Computed values

formula & symmetry & case & method & γ [mJ/(mol K²)] \\
\hline
CoNiZn$_{2}$ & Fm$\bar{3}$m & (110) face, 8.0 Å slab & PBEsol+DMFT & 34.188 \\
Nb$_{3}$Zn & Pm$\bar{3}$m & - & PBEsol+DMFT & 14.924 \\
W4Rh & I4/mmm & - & PBEsol+DMFT & 17.175 \\
Ti$_{5}$Mn$_{4}$Fe & P4/mmm & - & PBEsol+DMFT & 40.95 \\
iron monoaluminide (FeAl) & Imma & +2% equibiaxial strain in (001) & PBEsol+DMFT & 32.72 \\
Hf$_{2}$NiAl$_{3}$ & R$\bar{3}$m & - & PBEsol+DMFT & 10.956 \\
V$_{2}$Ir$_{3}$In & P4/mmm & - & PBEsol+DMFT & 17.628 \\
TaV$_{2}$S$_{6}$ & R$\bar{3}$ & - & PBEsol+DMFT & 39.537 \\